Formula & Symmetry & System & Functional & Remark & Result \\
\hline
Sr$_{2}$Cu$_{2}$Cr$_{2}$TeS$_{5}$ & #6 & - & DFT (r2SCAN) & doubtful & hole eff. mass (directional harmonic avg.) 1.041 m_0 \\
AsSe$_{2}$ & #12 & (001) face, Se-terminated, with AsSe beneath, from the bulk band edges & r2SCAN+rVV10 & - & conduction band minimum below the vacuum level 4.19 eV \\
NbCoRuZn & #216 & - & DFT (r2SCAN) & - & rigidity modulus 84.3 GPa; Young's modulus (Y) 222 GPa; Poisson coefficient 0.32; ρ 9.63 g/cm³; bulk modulus −V(∂P/∂V) 201 GPa; universal anisotropy index A^U 0.46 \\
Ra$_{3}$Sc$_{2}$S$_{6}$ & #139 & - & hybrid DFT (HSE06) & - & theoretical minimum direct band gap 1.99 eV; theoretical energy gap including spin-orbit interaction 1.99 eV; theoretical SOC-corrected minimum direct gap 1.99 eV \\
fluorite-type PtIn$_{2}$ & - & biaxial ε$_{∥}$ = +2.4%, (111) plane & LAK & - & electronic density of states near the Fermi level (within about 0.2 eV) 0.389 states/eV per atom; average Fermi velocity 11.18 10⁵ m/s; average in-plane stress (σ$_{xx}$ + σ$_{yy}$)/2 (tensile > 0) 3.201 GPa \\
TiAsSe$_{4}$ & #12 & - & r2SCAN+rVV10 & - & single-crystal elastic constant C46 -15.7 GPa \\
Ba6NiCu & P-31c & Co substituting for Ni, 1 in 4 & DFT (r2SCAN) & - & ΔE$_{sub}$ 1.17 eV \\
MgTe$_{0.622}$Se$_{0.378}$ & #216 & randomly mixed alloy & hybrid DFT (HSE06) & - & theoretical energy gap including spin-orbit interaction 2.88 eV; theoretical bowing constant of the band gap 1.57 eV \\
RbNa$_{3}$Cu$_{2}$P$_{2}$ & #6 & - & DFT (r2SCAN) & - & mean net atomic charge of Rb from Bader analysis 0.68 e; mean net atomic charge of Na from Bader analysis 0.82 e; mean net atomic charge of Cu from Bader analysis -0.10 e; mean net atomic charge of P from Bader analysis -1.46 e \\
CaSnSe$_{2}$ & #123 & 119Sn Mössbauer spectrum & r2SCAN+rVV10 & - & isomeric shift of Sn referred to CaSnO$_{3}$ or SnO$_{2}$ 3.70 mm/s; asymmetry parameter η of the Sn EFG tensor 0.00 \\
BaZrN$_{2}$ & #129 & Al at the Zr position, in the growth regime where the defect forms most readily & r2SCAN with HSE06 band edges & - & E$_{form}$ (E$_{F}$ at midgap) 1.88 eV \\
Ca$_{2}$Ga$_{2}$SiO$_{6}$(OH)$_{2}$ & #121 & - & DFT (r2SCAN) & - & magnitude of C$_{Q}$(Ga) 15.4 MHz; highest nuclear quadrupole resonance frequency of gallium 8.32 MHz; hydrogen electric field gradient (V$_{zz}$) 4.58 ×10²¹ V/m²; asymmetry parameter η of the H EFG tensor 0.00; magnitude of C$_{Q}$(H) 0.316 MHz; highest nuclear quadrupole resonance frequency of hydrogen 0.237 MHz \\
Ba$_{6}$AsP$_{3}$ & #146 & - & HSE06+SOC & - & undoped electrical conductivity over relaxation time along the a axis at 900 K 0.0016 ×10¹⁸ per Ω m s; undoped electrical conductivity over relaxation time along the c axis at 900 K 0.0025 ×10¹⁸ per Ω m s \\
Ca2RhGe2 & C2/m & - & DFT (r2SCAN) & metallic, and in good metals electrons carry most of the heat & Pugh's ductility index (B/G) 1.57; longitudinal speed of sound 4.96 km/s; speed of sound (transverse waves) 2.91 km/s; average acoustic velocity 3.23 km/s; Θ$_{D}$ 346 K; minimum phonon thermal conductivity 0.78 W/mK \\
TlCuTcBr$_{6}$ & #149 & - & r2SCAN+rVV10 shifted to the HSE06 gap & - & RI at 589 nm (polarization ⊥ c) 2.46; refractive index along the c axis at 589 nm 2.66 \\
glassy (Nb$_{2}$O$_{5}$)$_{0.19}$(BaO)$_{0.107}$(TeO$_{2}$)$_{0.702}$ & - & - & r2SCAN+rVV10 & a learned potential made the glass; this method failed its lab check; its conductivities tend to be low & 600 K thermal conductivity by the Allen-Feldman (AF) method 0.622 W/mK \\